compound	symmetry	functional	result
Ni4IrB3	I4/mcm, No. 140	DFT-r2SCAN	unit-cell volume (Z = 4) 292.5 Å³
Zr3V	Cmcm	PET-OMat-S (machine-learned potential)	unit-cell volume 335.2 Å³; number of formula units Z 4
LaHoS3	P2_1/m, No. 11	DFT-r2SCAN	unit-cell volume (40 atoms) 947.6 Å³
Pb2HfSnO6	P4/mmm, No. 123	DFT-PBEsol	unit-cell volume (Z = 1) 136.3 Å³